orthorhombic YNiGaAl3 in Cmcm was studied in r2SCAN, where its bulk modulus equals 97 GPa.
Within r2SCAN+U+rVV10, monoclinic CrF4 in C2/c is found to have a bulk modulus of 26 GPa.
Within r2SCAN, monoclinic ZrTa2O7 in C2/c is found to have a bulk modulus of 147 GPa.
Within r2SCAN, orthorhombic ZrNiGe in Pnma is found to have a bulk modulus of 163 GPa.
Within HSE06, hexagonal LuAuSi in P6_3mc is found to have a bulk modulus of 111 GPa.
Within r2SCAN, monoclinic Ba2ZnSn2 in C2/m is found to have a bulk modulus of 34 GPa.
triclinic Ca5Ti2N6 in P-1 was studied in r2SCAN, where its bulk modulus equals 96 GPa.
Within r2SCAN, rhombohedral Mg4ZnGa2 in R-3m is found to have a bulk modulus of 50 GPa.
rhombohedral Bi was studied in revPBE, where its bulk modulus equals 23 GPa. In the lab, it shows a bulk modulus of 31.3 GPa (293 K).
Within r2SCAN, Ca2Zn4Ga3Sn in P-4m2 is found to have a bulk modulus of 62 GPa.
cubic Bi12TiO20 in I23 was studied in rVV10, where its bulk modulus equals 59 GPa.
Within MEAM (force field), rhombohedral Ag8Cu in R-3 is found to have a bulk modulus of 116 GPa.